Ag$_{2}$Ba$_{3}$Bi$_{4}$ [C2/m, #12]
functional: SCAN+rVV10
conventional cell volume: 622.2 Å³
number of formula units Z: 2